Simulation summary

Ru4TaTi3 in Pmmm, no. 47 | r2SCAN | formation energy: -0.73 eV/atom
Co2MnPd in P4mm, no. 99 | PBEsol+DMFT | largest lasting moment of a d shell in the paramagnet: 3.770 μB | largest instantaneous moment of a d shell: 3.887 μB